DFT results

compound; symmetry; system; functional; remark; result
In4AlP4As; I-4m2; -; r2SCAN; -; heat of formation -0.43 eV/atom
orthorhombic W2MoNiB3; #63; -; r2SCAN; -; "principal component of the electric field gradient at the tungsten site -4.57 ×10²¹ V/m²; EFG asymmetry parameter η at the W site 0.53; principal component of the electric field gradient at the molybdenum site 2.72 ×10²¹ V/m²; EFG asymmetry parameter η at the Mo site 0.41; unsigned quadrupole coupling constant (QCC) of Mo 1.45 MHz; Mo NQR frequency ν_NQR (highest line) 0.420 MHz"
rhombohedral Y2GeBr2; #166; -; r2SCAN+rVV10; -; bulk elastic modulus 30 GPa
monoclinic Mg4In; #11; -; r2SCAN; -; heat of formation -0.08 eV/atom
Zr4CN; Imma; -; PBEsol; -; bulk elastic modulus 140 GPa
Co4P4Se3S; R3; -; r2SCAN; -; static dielectric constant κ 22.7
trigonal CsLaGeI6; #149; -; r2SCAN+rVV10; -; computed VBM–CBM gap 3.03 eV
monoclinic AgGaTeSe; #9; -; r2SCAN+rVV10 with HSE06 band edges; -; "p-type pinning energy E_pin(p) − E_VBM -0.14 eV; E_C − E_F at the n-type dopability limit 0.48 eV"
trigonal ZrTiSnS6; #156; -; r2SCAN+rVV10; -; computed VBM–CBM gap 0.72 eV
tetragonal SrAg2V4O12; #125; p-type carriers; r2SCAN with spin–orbit coupling; The holes are so heavy that they may hop rather than move in bands, which the calculation assumes; "thermoelectric power at room temperature and a carrier density of 1e+18 cm⁻³ 723 uV/K; thermoelectric power at room temperature and a carrier density of 1e+19 cm⁻³ 525 uV/K; thermoelectric power at room temperature and a carrier density of 1e+20 cm⁻³ 329 uV/K; thermoelectric power at room temperature and a carrier density of 1e+21 cm⁻³ 142 uV/K"
monoclinic Ba4Pt2Ga3; #12; -; r2SCAN; -; density of states at the Fermi level 0.55 per eV per atom
Ga7AlSb8; F-43m; Si on Al's site; HSE06; -; "(+/0) level relative to the valence band maximum 0.93 eV; (+/0) level's depth below the conduction band minimum 0.00 eV"